Simulation summary

[PET-OMat-S (machine-learned potential)] CuAgBrI in P3m1: shear modulus (Hill average) = 9.04 GPa, Young's modulus (Hill average) = 24.93 GPa, elastic constant C11 = 45.24 GPa, elastic constant C12 = 27.91 GPa, elastic constant C13 = 26.54 GPa, elastic constant C33 = 58.31 GPa
[r2SCAN with HSE06 band edges] niningerite (magnesium sulfide), scandium atom occupying a magnesium lattice site, at the allowed chemical potentials that minimize its formation energy (remark: further charges may be stable): formation energy with Fermi level at valence band top (charge +1) = -2.52 eV
[DFT-HSE06] c-indium oxide, defect pair of a germanium atom occupying an indium lattice site and a carbon atom occupying an oxygen lattice site: metastable transition level above valence band (+4/+3) = 1.30 eV, metastable transition level below conduction band (+4/+3) = 1.30 eV
[DFT-r2SCAN] Al2Cu3PdZr2 in P3m1: colour CIELAB (L*) = 75, colour CIELAB (a*) = -2, colour CIELAB (b*) = 1, colour CIELAB (C*) = 2
[DFT-r2SCAN] PtRhFeNb in Pmmm: unscreened plasma energy of free electrons = 4.42 eV, least unscreened plasma energy over polarisations = 4.30 eV, lowest plasmon = 12.57 eV, sunlight absorbed by an opaque piece = 39 %, daylight through a 10 nm film = 9 %, width of hyperbolic range = 0.00 eV
[DFT (LDA)] Pt2Se3 in R-3m: density of states within about 0.2 eV of the Fermi level = 0.511 states/eV per atom
[r2SCAN with HSE06 band edges] Sc2SeS2 in Immm, nitrogen atom occupying a sulfur lattice site: transition level above valence band (0/-1) = 0.14 eV, transition level below conduction band (0/-1) = 1.98 eV
[DFT-HSE06] monoclinic zirconia in P21/c, defect pair of a calcium atom occupying a zirconium lattice site and a carbon atom occupying an oxygen lattice site (remark: the host may rearrange around C_O–Ca_Zr(+1)): net spin moment (charge +1) = 1 μB
[DFT-PBEsol] Pb2SeTe in C2/m, In substituting for Pb (site 2 of 2), 1 in 18: computed gap between filled and empty levels = 0.000 eV
[r2SCAN with HSE06 band edges] ErMoO4F in P21/c, Mg on Er's site (remark: further charges may be stable): unpaired electrons outside 4f shells (charge 0) = 1, unpaired electrons outside 4f shells (charge -1) = 0.00
[r2SCAN0] TiHf2O6 in P42/mnm: computed band gap = 5.48 eV
[r2SCAN+rVV10] amorphous 54.8SnO2-37.6ZnO-7.5In2O3 (mol%) (remark: a learned potential made the glass): electronic dielectric constant = 4.29, static dielectric constant = 14.4
[r2SCAN+U+rVV10 shifted to the HSE06 gap] WCs2Br2F4 in I4/mmm: refractive index at long wavelengths = 1.75, electronic permittivity = 3.05, refractive index at 589 nm = 1.78, birefringence at long wavelengths = 0.158, birefringence at 589 nm = 0.187, onset of direct absorption at 1 per μm = 3.88 eV
[DFT-r2SCAN] Al3La5 in I4/mcm: magnetisation = 0.017 T, spin polarisation at Fermi level = -2 %
[DFT-r2SCAN] CdMgS2 in P-4m2: energy above hull = 19 meV/atom, cohesive energy = 3.40 eV/atom, density = 3.47 g/cm³
[DFT-r2SCAN] Zn7Au2Pd2 in C2/m: plasma frequency = 6.24 eV, rms Fermi velocity = 9.34 ×10⁵ m/s, resistivity times mean free path = 12.5 ×10⁻¹⁶ Ω m², lowest plasma frequency = 5.29 eV, highest plasma frequency = 7.31 eV, resistivity times mean free path along best axis = 9.47 ×10⁻¹⁶ Ω m²
[r2SCAN+rVV10] C8H18N3S3V in P21: mean Bader basin volume (N) = 10.7 Å³, mean Bader basin volume (H) = 6.3 Å³, mean Bader basin volume (V) = 9.0 Å³, mean Bader basin volume (C) = 8.4 Å³, mean Bader basin volume (S) = 29.5 Å³
[DFT-r2SCAN] Ti4V9 in R-3m: states at the Fermi level per eV per atom of its element (Ti 3d) = 1.47, states at the Fermi level per eV per atom of its element (V 3d) = 1.30
[r2SCAN+rVV10] amorphous 68.7HfO2-22.7La2O3-8.6SiO2 (mol%) (remark: a learned potential made the glass): density = 7.66 g/cm³
[DFT-r2SCAN] MgCa4Sr4 in I4/mmm: bulk modulus = 15 GPa
[DFT-r2SCAN] PdNi2Fe in P4/mmm: formation energy = -0.10 eV per atom
[r2SCAN+U] IrCuTeO6 in C2/c: states at the Fermi level = 0.30 per eV per atom
[DFT-r2SCAN] Pr4Mg7Ge6 in C2/m: states at the Fermi level = 0.42 per eV per atom
[DFT-r2SCAN] IrTiP in F-43m, under 2 GPa pressure: lowest optical phonon at the zone centre (negative if imaginary) = 258.9 cm⁻¹